r2SCAN+D3(BJ) run on Al₂Sr in Imma finished: cell volume V (12 atoms) = 295.6 Å³
r2SCAN run on UIrGa5 in P4/mmm finished: volume of the conventional unit cell = 126.5 Å³, number of atoms in the cell = 7
PBE run on Fe₁₀V₂Y in Immm finished: unit-cell volume (26 atoms) = 334.9 Å³
SevenNet-0 (machine-learned potential) run on CInSc₂ in R3̄m finished: unit cell volume (hexagonal axes, 12 atoms) = 225.9 Å³, volume per atom = 18.82 Å³
PET-MAD-S 1.6 (machine-learned potential) run on breithauptite (nickel monoantimonide) in P6₃/mmc finished: unit cell volume (Z = 2) = 68.34 Å³, volume per atom = 17.08 Å³
r2SCAN run on Heusler Au2ZrIn in Fm-3m finished: unit cell volume (Z = 4) = 310.1 Å³
SevenNet-0 (machine-learned potential) run on ordered Mg₀.₂₅Zn₀.₇₅Se in R3m finished: conventional cell volume (hexagonal axes) = 586.8 Å³, number of atoms in the cell = 24
r2SCAN run on anatase-type tin(IV) oxide finished: unit-cell volume (Z = 4) = 163.3 Å³
r2SCAN run on Fe₂Pt in C2/m finished: cell volume V (12 atoms) = 160.6 Å³
r2SCAN run on AlGaMgO₄ in P4₁22 finished: cell volume (28 atoms) = 269.9 Å³
r2SCAN run on spinel MgO₄V₂ finished: unit cell volume (56 atoms) = 591.9 Å³, volume per atom = 10.57 Å³
r2SCAN+rVV10 run on InS₄Ta in P2/m finished: conventional cell volume = 132.6 Å³, number of atoms in the cell = 6, volume per atom = 22.10 Å³